Crystal	Space group	Case	Functional	Calculated absolute deviation of the G₀W₀ quasiparticle gap from 1.7 eV [eV]
CdSe2Zn	R3m	start: r²SCAN	derived from G0W0 from r2SCAN	0.31